Computed values

## Pd2BaP2 (P4/mmm, No. 123)
r2SCAN + spin-orbit coupling results
remark: The undoped crystal's own electrons and holes change the coefficient by 10 μV/K or more up to 10²¹ per cm³ at 300 K, up to 10²¹ at 600 K and up to 10²¹ at 900 K, and the second set's often at heavier doping and lower temperature too. Those values, of which some even have their sign reversed, hang on the overlap, and on giving electrons and holes the same relaxation time. r2SCAN can close a real gap
undoped electrical conductivity over relaxation time at 300 K: 410 ×10¹⁸ per Ω m s
undoped electrical conductivity over relaxation time at 600 K: 410 ×10¹⁸ per Ω m s
undoped electrical conductivity over relaxation time at 900 K: 400 ×10¹⁸ per Ω m s

## hcp Fe (P63/mmc)
WC results
near-Fermi-level density of states (DOS, window half-width ≈ 0.4 eV): 1.259 states/eV per atom

## RbYO2 (R-3m)
DFT (r2SCAN) results
Vzz(Rb): -12.7 ×10²¹ V/m²
Rb quadrupolar asymmetry parameter ηQ: 0.00
magnitude of e²qQ/h at the Rb site: 41.1 MHz
Rb NQR frequency ν_NQR (highest line): 20.5 MHz
Vzz(Y): 8.98 ×10²¹ V/m²
Y quadrupolar asymmetry parameter ηQ: 0.00

## garnet Al5Y3O12 (Ia-3d, No. 230), Ca interstitial migration, q = +2
DFT (r2SCAN) results
ΔEm for 3D migration: 1.13 eV